First-principles data

r2SCAN+rVV10 gives Zn24.4Ga12.6Zr6.5O56.4 glass (remark: a learned potential made the glass) an average Born effective charge of Ga of 2.96 e, an average Born effective charge of O of -2.16 e, an average Born effective charge of Zn of 2.14 e and an average Born effective charge of Zr of 4.87 e. HSE06 gives BaGaF5 (space group C2/c) a theoretical band-gap energy of 8.24 eV. r2SCAN+rVV10 predicts that C8H5F3N2O (space group P-1) has a density-of-states mass of conduction electrons of 11 m₀, a conduction band effective density of states Nc at 300 K of 8.7e+20 cm⁻³, an energy separation between the two lowest conduction bands of 0.01 eV, an effective mass (holes) of 3.5 m₀, a m*_DOS,h of 3.3 m₀ and a valence-band effective DOS at 300 K of 1.5e+20 cm⁻³. HSE06+SOC predicts that conduction electrons in Ag6Mo2O7ClF3 (space group P3m1) has a thermopower at 900 K for a doping level of 1e+18 cm⁻³ of -640 μV/K, a thermopower at 900 K for a doping level of 1e+19 cm⁻³ of -442 μV/K, a thermopower at 900 K for a doping level of 1e+20 cm⁻³ of -250 μV/K and a thermopower at 900 K for a doping level of 1e+21 cm⁻³ of -89 μV/K. r2SCAN+rVV10 predicts that K3LiSe2 (space group Ibam) has a cell volume per atom of 30.1 Å³/atom. r2SCAN predicts that karelianite (divanadium trioxide) (biaxially strained by -3% in the (10-10) plane) has a net magnetic moment μ of 0.80 μ_B/atom. r2SCAN+rVV10 gives In2Bi (space group Cmcm) a theoretical band-gap energy of 0.00 eV. r2SCAN predicts that Cu4Zn5 (space group I4/mmm) has a ΔHf of -0.08 eV atom⁻¹.